First-principles data

formula, space group, method, remark, result
Mo₃S₅TaTe₃, "Pm, no. 6", PBE+D3(BJ), -, volume of the conventional unit cell 240.3 Å³; number of atoms in the cell 12
HoIr, "Pm3̄m, no. 221", AM05, -, unit-cell volume (2 atoms) 37.84 Å³; volume per atom 18.92 Å³
MoRe₂Ti, "Fm3̄m, no. 225", revPBE, -, unit cell volume 246.1 Å³; number of formula units Z 4
ordered GeS₀.₂₅Te₀.₇₅, "Pm, no. 6", rev-vdW-DF2, -, unit cell volume (8 atoms) 210.5 Å³; volume per atom 26.31 Å³
AlSe₄Ti₂, "Fd3̄m, no. 227", r2SCAN+rVV10, -, unit-cell volume 1219 Å³; number of atoms in the cell 56
Cd₂GeSnSr₃, "Imm2, no. 44", DFT (PBEsol), doubtful: it relaxed to a cell whose proportions differ from the given one's by over 8%, unit-cell volume 429.1 Å³; number of formula units Z 2
AgCl₆Fr₂Sc, "Fm3̄m, no. 225", r2SCANh, -, unit cell volume 1165 Å³; number of formula units Z 4
GaAs, P4/mmm, SCAN, -, unit cell volume 38.76 Å³; number of formula units Z 1; volume per atom 19.38 Å³
Bi₃Cs₆Ga, "P2₁/m, no. 11", r2SCAN+rVV10, -, unit cell volume (Z = 2) 909.4 Å³
Ba₂O₃Sr, "Immm, no. 71", r2SCAN meta-GGA, -, cell volume V (Z = 2) 238.9 Å³
CdTe₂Zn, "P3m1, no. 156", DFT (PBE), -, cell volume 130.8 Å³; number of formula units Z 1; volume per atom 32.70 Å³
C₄CdCoN₄Se₄, "I4̄, no. 82", DFT (PBEsol), -, volume of the conventional unit cell (Z = 2) 599.8 Å³